DFT results

FeTeO4F (C2/c) was studied in r2SCAN (remark: not the ground state), where its unit cell volume (Z = 4) equals 392.2 Å³.

GaAuLaCa (F-43m) was studied in PET-OMat-S (machine-learned potential), where its volume of the unit cell equals 415.0 Å³ and its number of atoms in the cell equals 16.